Computed values

monoclinic AsP (C2/m)
functional: r2SCAN+rVV10
PDOS(E_F) of arsenic 4s orbitals per eV per atom of As: 0.007
PDOS(E_F) of arsenic 4p orbitals per eV per atom of As: 0.049
PDOS(E_F) of phosphorus 3p orbitals per eV per atom of P: 0.041

hexagonal Pd6Ge2P (P-62m)
functional: r2SCAN meta-GGA
PDOS(E_F) of palladium 4d orbitals per eV per atom of Pd: 0.11
PDOS(E_F) of germanium 4s orbitals per eV per atom of Ge: 0.055
PDOS(E_F) of germanium 4p orbitals per eV per atom of Ge: 0.21
PDOS(E_F) of phosphorus 3p orbitals per eV per atom of P: 0.19

BaMg11Au (C2/m)
functional: r2SCAN meta-GGA
PDOS(E_F) of barium 5d orbitals per eV per atom of Ba: 1.35
PDOS(E_F) of gold 5d orbitals per eV per atom of Au: 0.050

Sr2NiAgP2 (P-6m2)
functional: r2SCAN meta-GGA
PDOS(E_F) of strontium 4d orbitals per eV per atom of Sr: 0.12
PDOS(E_F) of nickel 3d orbitals per eV per atom of Ni: 0.99
PDOS(E_F) of silver 4d orbitals per eV per atom of Ag: 0.066
PDOS(E_F) of phosphorus 3p orbitals per eV per atom of P: 0.31

Cs4AgSb2Cl12 (R-3m)
functional: r2SCAN+rVV10
PDOS(E_F) of silver 4d orbitals per eV per atom of Ag: 0.62
PDOS(E_F) of antimony 5s orbitals per eV per atom of Sb: 0.46
PDOS(E_F) of antimony 5p orbitals per eV per atom of Sb: 0.018
PDOS(E_F) of chlorine 3p orbitals per eV per atom of Cl: 0.24

Ir2B3 (C2/m)
functional: r2SCAN meta-GGA
PDOS(E_F) of iridium 5d orbitals per eV per atom of Ir: 0.44
PDOS(E_F) of boron 2p orbitals per eV per atom of B: 0.16

cubic Fe2BeP (Fm-3m)
functional: r2SCAN meta-GGA
PDOS(E_F) of iron 3d orbitals per eV per atom of Fe: 1.13
PDOS(E_F) of phosphorus 3p orbitals per eV per atom of P: 0.057

hexagonal Y6Ir5Ga7 (P63/mcm)
functional: r2SCAN meta-GGA
PDOS(E_F) of yttrium 4d orbitals per eV per atom of Y: 0.60
PDOS(E_F) of iridium 5d orbitals per eV per atom of Ir: 0.35
PDOS(E_F) of gallium 4s orbitals per eV per atom of Ga: 0.021
PDOS(E_F) of gallium 4p orbitals per eV per atom of Ga: 0.37

CsUTiSe5 (Pmma)
functional: r2SCAN+rVV10
PDOS(E_F) of uranium 6d orbitals per eV per atom of U: 0.10
PDOS(E_F) of uranium 5f orbitals per eV per atom of U: 1.63
PDOS(E_F) of titanium 3d orbitals per eV per atom of Ti: 0.37
PDOS(E_F) of selenium 4p orbitals per eV per atom of Se: 0.14

Y6IrAs2 (P-62m)
functional: r2SCAN+rVV10
PDOS(E_F) of yttrium 4d orbitals per eV per atom of Y: 0.43
PDOS(E_F) of iridium 5d orbitals per eV per atom of Ir: 0.16
PDOS(E_F) of arsenic 4s orbitals per eV per atom of As: 0.007
PDOS(E_F) of arsenic 4p orbitals per eV per atom of As: 0.049

monoclinic CuAgZn (C2/m)
functional: r2SCAN meta-GGA
PDOS(E_F) of copper 3d orbitals per eV per atom of Cu: 0.080
PDOS(E_F) of silver 4d orbitals per eV per atom of Ag: 0.041
PDOS(E_F) of zinc 3d orbitals per eV per atom of Zn: 0.006

monoclinic VW2Al8 (C2/m)
functional: r2SCAN meta-GGA
PDOS(E_F) of vanadium 3d orbitals per eV per atom of V: 1.11
PDOS(E_F) of tungsten 5d orbitals per eV per atom of W: 0.75
PDOS(E_F) of aluminum 3p orbitals per eV per atom of Al: 0.11

cubic Zr4Pd2N (Fd-3m)
functional: r2SCAN meta-GGA
PDOS(E_F) of zirconium 4d orbitals per eV per atom of Zr: 0.83
PDOS(E_F) of palladium 4d orbitals per eV per atom of Pd: 0.25
PDOS(E_F) of nitrogen 2p orbitals per eV per atom of N: 0.019

tetragonal Ba5AuBi2O (P4/mmm)
functional: r2SCAN+rVV10
PDOS(E_F) of barium 5d orbitals per eV per atom of Ba: 0.36
PDOS(E_F) of gold 5d orbitals per eV per atom of Au: 0.013
PDOS(E_F) of bismuth 6s orbitals per eV per atom of Bi: 0.003
PDOS(E_F) of bismuth 6p orbitals per eV per atom of Bi: 0.064
PDOS(E_F) of oxygen 2p orbitals per eV per atom of O: 0.005

tetragonal BaPtAuZn2 (I4mm)
functional: r2SCAN meta-GGA
PDOS(E_F) of barium 5d orbitals per eV per atom of Ba: 0.63
PDOS(E_F) of platinum 5d orbitals per eV per atom of Pt: 0.22
PDOS(E_F) of gold 5d orbitals per eV per atom of Au: 0.064
PDOS(E_F) of zinc 3d orbitals per eV per atom of Zn: 0.006

tetragonal Y4Pd (I-42d)
functional: r2SCAN meta-GGA
PDOS(E_F) of yttrium 4d orbitals per eV per atom of Y: 0.92
PDOS(E_F) of palladium 4d orbitals per eV per atom of Pd: 0.099